Calculated properties

We ran r2SCAN on tetragonal CsAuC₂ [P4₂/mmc] (remark: doubtful) and found that its average of the 2 shortest interatomic distances from the Au site is 1.970 Å.
When monoclinic Sr₂SnWO₆ [P2₁] is calculated with r2SCAN, the volumetric mass density is 6.44 g cm⁻³, the ΔE vs. competing phases is 120 meV atom⁻¹ and the cohesive energy per atom is 5.74 eV/atom.
We ran r2SCAN on trigonal LiAcPd₂Ge₂ [P-3m1] and found that its product of resistivity and electron mean free path along the least favourable axis is 19.4 ×10⁻¹⁶ Ω m².
When BaSrTeSe [R3m] is calculated with r2SCAN+rVV10 and r2SCAN, the wavenumber ν̃ of the most intense IR line is 119 1/cm, the IR intensity of the most intense mode is 437 km/mol, the total infrared absorption intensity is 694 km/mol and the wavenumber of the highest-lying longitudinal polar phonon is 175 1/cm.
We ran PBEsol on tetragonal Hf₂TaVCr₈ [P-4m2] and found that its bulk elastic modulus is 228 GPa.
We ran r2SCAN on orthorhombic perovskite SrTcO₃ [Pnma] and found that its volume is 12.4 Å^3/atom.
When monoclinic Na₂LiRhO₄ [P2/m] is calculated with r2SCAN + SOC, the Rh orbital moment for magnetization along the b axis is 0.037 μ_B.
We ran r2SCAN on Ti4FeRh [P4/mmm] and found that its magnetic polarization J is 0.024 T and its spin polarization at the Fermi level is -12 %.
We ran r2SCAN+rVV10 on rhombohedral CsGdS₂ [R-3m] (remark: without LO-TO splitting) and found that its top zone-centre optical mode is 271 1/cm.
We ran r2SCAN on orthorhombic CaY₂S₄ [Pnma] and found that its mean Bader atomic volume of calcium is 14.2 Å³, its mean Bader atomic volume of yttrium is 14.4 Å³ and its mean Bader atomic volume of sulfur is 30.8 Å³.
We ran HSE06 on KRb3Na2Ir2Br12 [Cm] and found that its theoretical smallest direct gap is 3.128 eV.
When TaVGe2Si2 [Amm2] is calculated with PET-MAD-S 1.6 (machine-learned potential), the bulk elastic modulus is 152 GPa.
When tetragonal La₃AsP₂ [I4/mmm] is calculated with r2SCAN+rVV10, the heat of formation is -1.82 eV/atom.
We ran r2SCAN+U on triclinic La₂CoRuO₈ [P-1] and found that its mn* at 5° to the bc-plane normal is 0.67 m₀, its effective electron mass at 10° to the [011] direction is 3.1 m₀ and its effective electron mass at 27° to the b* axis is 3.8 m₀.
When monoclinic Cu₄SnSiS₆ [Cm] (-1.2% biaxial strain parallel to (001)) is calculated with r2SCAN, the min. optical phonon freq. at Γ (imag. as negative) is 63.41 1/cm.
When orthorhombic Fe₂CoNi₂Ir₇ [Cmm2] is calculated with r2SCAN, the theoretical band gap Eg is 0.00 eV.
We ran r2SCAN on Pb2O3 [Pnma] and found that its heat of formation is -1.05 eV/atom. In the lab, Pb2O3 (P21/c) shows a formation enthalpy of -491.7 kJ/mol (298 K).
When the cubic Nb₆FeRh(111) surface [Pm-3] is calculated with r2SCAN, the surface formation energy is 2.65 J/m2.
When Cu4ZnFeGe2S8 [Amm2] is calculated with r2SCAN, the S rms displacement from equilibrium along a, ⟨u_a²⟩^(1/2), at 298 K is 0.091 Å, the √⟨u_b²⟩ of S at 298 K is 0.092 Å and the rms displacement of S along c at 298 K is 0.090 Å.
When the (21-30) surface of TcBe3 [P63/mmc] is calculated with r2SCAN, the surface formation energy is 2.15 J/m2.
We ran r2SCAN+rVV10 on orthorhombic SrYAuSe₃ [Cmcm] and found that its C11 is 114 GPa, its C12 is 40.5 GPa, its C13 is 26.1 GPa, its C22 is 84.7 GPa, its C23 is 34.6 GPa and its C33 is 95.6 GPa.
We ran r2SCAN+rVV10 with HSE06 band edges on the cubic GaP(110)/tetragonal AlInP₂(100) [zincblende (110)] heterojunction (remark: not checked against measurements) and found that its valence band offset Ev(GaP) − Ev(AlInP₂) is 0.15 eV and its conduction band offset Ec(GaP) − Ec(AlInP₂) is 0.17 eV.
When a neutral Sc vacancy (12-fold site) in tetragonal Sc₃AgIn₂ [P4/mmm] (supercell size: 24 atoms, reference: pure elements) is calculated with PBEsol, the E_form is 1.56 eV.
We ran PBEsol on cubic WRe₄Al [F-43m] and found that its volume is 15.6 Å^3/atom.
We ran r2SCAN on tetragonal Sc₂RhPt₉ [P4/mmm] and found that its Vzz(Sc) is -0.30 ×10²¹ V/m², its EFG asymmetry parameter η at the Sc site is 0.00, its modulus of the scandium nuclear quadrupole coupling e²Qq/h is 1.61 MHz, its max. NQR freq. (Sc) is 0.346 MHz, its Vzz(Rh) is 1.43 ×10²¹ V/m² and its EFG asymmetry parameter η at the Rh site is 0.00.
When orthorhombic Sc₂Te₂Se [Immm] is calculated with HSE06 (remark: doubtful), the theoretical band gap Eg is 0.33 eV.
When Ag2Cr2USe6 [C2/m] is calculated with r2SCAN, the electronic density of states N(EF) with SO coupling is 0.24 per eV per atom.
We ran PBEsol on tetragonal UAg₂Ge₂ [I4/mmm] and found that its volumetric mass density is 10.55 g cm⁻³, its mean distance to the closest neighbouring atom is 2.638 Å, its unit cell dimension a is 4.050 Å, its c lattice constant is 11.49 Å and its average of the 4 shortest interatomic distances from the Ag site is 2.620 Å.
We ran r2SCAN+rVV10 on I4/mmm In(110) on Fm-3m Li3Sb(111) and found that its d_min (film–substrate) is 2.88 Å and its interface dipole Δ is 1.39 eV.
When monoclinic In₂ZrSe₃ [P2₁/m] is calculated with r2SCAN, the volumetric mass density is 5.41 g cm⁻³ and the cohesive energy per atom is 3.99 eV/atom.
We ran r2SCAN on Y2CS [P63/mmc] and found that its volume is 19.2 Å^3/atom.
We ran LDA on cubic MgRh₂Ga [Fm-3m] and found that its average DOS within approximately ±0.2 eV of the Fermi level is 0.285 states/eV per atom and its Fermi-surface average of vF is 7.858 10⁵ m/s.